Simulation summary

Task: estimate the HSE06+BSE result for LiLuOS in P4/nmm (on the lattice of LiLaOS).
Answer: n at 589 nm including e–h interaction 2.508